DFT results

| formula | space group | functional | result |
|---|---|---|---|
| La2AgCu | Pmc21 | DFT (PBEsol) | cell volume V 203.1 Å³; number of formula units Z 2; volume per atom 25.39 Å³ |
| Rb4Zr5O12 | R-3 | r2SCAN+rVV10 | unit cell volume (hexagonal axes, Z = 3) 1026 Å³ |
| PbZnSSe | P-6m2 | rev-vdW-DF2 | unit-cell volume (8 atoms) 234.9 Å³; volume per atom 29.37 Å³ |
| HfSiO4 | I41/amd | DFT-LDA | conventional cell volume 251.5 Å³; number of atoms in the cell 24 |
| MgGeAs2 | I-42d | DFT (PBEsol) | unit cell volume 394.3 Å³; number of formula units Z 4; volume per atom 24.65 Å³ |
| Cu3AsSe3S | Cm | r2SCAN meta-GGA | unit cell volume 328.2 Å³; number of atoms in the cell 16 |
| W6Mo3Cr3C7N5 | P1 | MACE-MPA-0 (machine-learned potential) | unit cell volume 235.9 Å³; number of atoms in the cell 24 |
| Ga2Al3PBi4 | R3m | r2SCAN+D3(BJ)+SOC | volume of the conventional unit cell (hexagonal axes) 874.5 Å³; number of formula units Z 3; volume per atom 29.15 Å³ |
| Ba4RhAuZn2 | P-6m2 | r2SCAN+rVV10 | volume of the conventional unit cell 300.2 Å³; number of formula units Z 1 |
| In3Ga4AlN8 | Pm | r2SCAN meta-GGA | unit cell volume 204.8 Å³; number of formula units Z 1; volume per atom 12.80 Å³ |
| cubic HfO2 | - | WC | unit cell volume (Z = 4) 128.7 Å³ |
| Rh2PtNiAl4 | R-3m | OFR2 | unit cell volume (hexagonal axes, 24 atoms) 314.8 Å³ |
| CsK2Zn3As3 | P-6m2 | HSEsol | unit cell volume 243.7 Å³; number of atoms in the cell 9 |
| LaMgGa3 | Cmcm | r2SCAN meta-GGA | conventional cell volume (Z = 4) 450.6 Å³ |
| Ta2W2CN3 | Fmm2 | DFT (PBE) | conventional cell volume (32 atoms) 342.2 Å³ |
| InGa5Sc2N8 | P-42m | r2SCAN meta-GGA | cell volume 201.5 Å³; number of formula units Z 1 |
| cubic CsSnI3 | - | DFT-LDA | unit cell volume (Z = 1) 218.3 Å³ |
| MgPtAl5 | P4/mmm | r2SCAN meta-GGA | unit-cell volume 120.7 Å³; number of formula units Z 1 |
| Ge3Si | R3m | DFT (PBEsol) | unit cell volume (hexagonal axes) 264.0 Å³; number of atoms in the cell 12 |
| Co3Ga2 | P4/mmm | r2SCAN meta-GGA | unit cell volume 115.9 Å³; number of atoms in the cell 10 |
| Cu2CdSiSTe2Se | Cm | AM05 | volume of the unit cell 387.8 Å³; number of atoms in the cell 16; volume per atom 24.24 Å³ |
| GaAl4N2Sb3 | I-4m2 | DFT (PBEsol) | unit cell volume 387.2 Å³; number of atoms in the cell 20 |
| La3MgNi8 | R3m | r2SCAN meta-GGA | cell volume (hexagonal axes) 556.6 Å³; number of atoms in the cell 36 |
| NiBe3Al2 | P63/mmc | r2SCAN meta-GGA | volume of the conventional unit cell (12 atoms) 124.3 Å³ |